{"formula": "β-ZrSi", "sg": "Cmcm", "case": "+2.4% uniaxial strain along [010], other dimensions held", "xc": "hybrid DFT (HSE06)", "DOS within ~0.2 eV of EF [states/eV per atom]": 0.218, "Fermi-surface average of vF [10⁵ m/s]": 6.013, "E(ε) − E(0) [meV per atom]": 10.48, "applied uniaxial stress (σ > 0 for tension) [GPa]": 7.720}
{"formula": "tetragonal SiS2", "sg": "I-42d", "xc": "DFT (r2SCAN)", "D_calc [g cm⁻³]": 2.28, "decomposition energy ΔEd (compound minus competing phases) [meV per atom]": 22, "energy of cohesion [eV atom⁻¹]": 4.26, "expt.": "SiS2 (Ibam): cohesive energy 4.21 eV per atom (heats of formation); SiS2 (orthorhombic, Ibam): density 2.04 g/cm³"}
{"formula": "Sr3WO6", "sg": "R-3c", "xc": "DFT (r2SCAN)", "modulus of rigidity (G) [GPa]": 47, "E-modulus [GPa]": 122}
{"formula": "ScZrPt2Sn2", "sg": "R3m", "xc": "DFT (r2SCAN)", "real permittivity ε′ at 633 nm": 18, "imaginary part of the dielectric function at 633 nm": 1.9}
{"formula": "Sr2NiPdP2", "sg": "P-6m2", "xc": "DFT (r2SCAN)", "DOS(EF) [per eV per atom]": 0.56}
{"formula": "La4SnGe", "sg": "P21/m", "xc": "DFT (r2SCAN)", "d ln μ/d ln V of the magnetic moment μ": 3.29, "bulk modulus under hydrostatic loading [GPa]": 44.4}
{"formula": "Mg3BeCd2Se6", "sg": "P1", "xc": "DFT (r2SCAN)", "harmonic average of the effective mass of holes over crystal directions [m_0]": 0.468, "ΔH_mix relative to Be2CdSe3 (Cc) and Mg2CdSe3 (Cc) [meV per atom]": 14.00}
{"formula": "Tl2TeCl2Br4", "sg": "C2/m", "case": "Pb incorporated on the Tl sublattice (Pb_Tl), 1 of 8 replaced", "xc": "r²SCAN+rVV10", "ΔE_sub [eV]": 1.2}
{"formula": "La3MgAlS7", "sg": "P63", "case": "Al vacancy defect (Vac_Al)", "xc": "r²SCAN with HSE06 band edges", "remark": "further charges may be stable", "transition level (−1/−3) above Ev [eV]": 1.61, "transition level (−1/−3) below Ec [eV]": 1.76}
{"formula": "Au3P11", "sg": "Cm", "xc": "r²SCAN + spin-orbit coupling", "remark": "The undoped crystal's own electrons and holes change the coefficient by 10 μV/K or more up to 10¹⁸ per cm³ at 900 K, and the second set's often at heavier doping and lower temperature too. Those values hang on the gap, and on giving electrons and holes the same relaxation time. r2SCAN usually makes a gap too narrow. HSE06 gives these bands a gap of 1.06 eV", "intrinsic Seebeck coefficient along the direction of highest electrical conductivity at 600 K [uV/K]": 296, "intrinsic Seebeck coefficient along the direction of highest electrical conductivity at 900 K [uV/K]": 212, "thermoelectric power of the undoped crystal along its second-best conducting axis at 600 K [uV/K]": 95, "thermoelectric power of the undoped crystal along its second-best conducting axis at 900 K [uV/K]": 80, "thermopower S at 600 K (undoped, direction of third-highest electrical conductivity) [uV/K]": -106, "thermopower S at 900 K (undoped, direction of third-highest electrical conductivity) [uV/K]": -49}
{"formula": "RbYSSe", "sg": "R3m", "xc": "GW (G0W0@r²SCAN)", "calculated direct band gap [eV]": 4.385}
{"formula": "ScHf5N4", "sg": "C2/m", "case": "(201) facet", "xc": "DFT (r2SCAN)", "surface energy [J m-2]": 2.3}